Computed values

[DFT (r2SCAN)] BiYTeO6 [P-31c]: field gradient Vzz (Te) = 2.35 ×10²¹ V/m², field gradient's asymmetry (Te) = 0.00, field gradient Vzz (O) = 11.5 ×10²¹ V/m², field gradient's asymmetry (O) = 0.36, quadrupole coupling size (O) = 7.14 MHz, highest NQR line (O) = 2.09 MHz
[r2SCAN + spin-orbit coupling] Ir2Ca2Si [C2/c], conduction-band electrons (remark: The undoped crystal's own electrons and holes change the coefficient by 10 μV/K or more up to 10²¹ per cm³ at 300 K, up to 10²¹ at 600 K and up to 10²¹ at 900 K, and the second set's often at heavier doping and lower temperature too. Those values hang on the overlap, and on giving electrons and holes the same relaxation time. HSE06 gives these bands no gap): highest power factor over relaxation time (300 K) = 0.88 ×10¹⁰ W/(m K² s), highest power factor over relaxation time (600 K) = 2.7 ×10¹⁰ W/(m K² s), highest power factor over relaxation time (900 K) = 3.8 ×10¹⁰ W/(m K² s)